First-principles data

Crystal & Symmetry & System & Functional & Result \\
\hline
Mg2ZnTe3 & No. 9 & for T = 300 K & r2SCAN+rVV10 & size of cubic forces relative to harmonic forces in per cent for classical thermal motion 22; percentage contribution of four-phonon processes to the scattering of heat-carrying phonons 18 \\
MoMnSb & No. 216 & - & r2SCAN & unsigned on-site spin magnetic moment (Mo, w/ SOC) 0.18 μ_B; unsigned on-site spin magnetic moment (Mn, w/ SOC) 0.87 μ_B \\
CaY2Mg5 & No. 139 & - & r2SCAN & log-log slope of magnetic moment versus volume 0.89 \\
NaAgAl2S2Te2 & No. 5 & - & HSE06 & ΔHf -0.9 eV/atom \\
CdZnSe2 & I-42d & holes & HSE06+SOC & peak relaxation-time-normalized power factor at 300 K 6.7 ×10¹⁰ W/(m K² s); peak relaxation-time-normalized power factor at 600 K 24 ×10¹⁰ W/(m K² s); peak relaxation-time-normalized power factor at 900 K 49 ×10¹⁰ W/(m K² s) \\
Tl2NpTe2O8 & No. 2 & - & r2SCAN+U & mean atomic volume 19 A^3/atom \\
Li2CeO3 & No. 65 & - & r2SCAN & a-axis hole effective mass 0.42 m0; hole effective mass along [010] 5.5 m0; hole mass parallel to the c-axis 6.3 m0 \\
Pm-3m SmRh(100) on Fd-3m ZrMo2(100) & - & - & r2SCAN+rVV10 & work of separation (WoS) 5.11 J/m2; shortest nearest-neighbour distance across the interface 2.47 Å; work function of SmRh minus that of ZrMo2 0.730 eV \\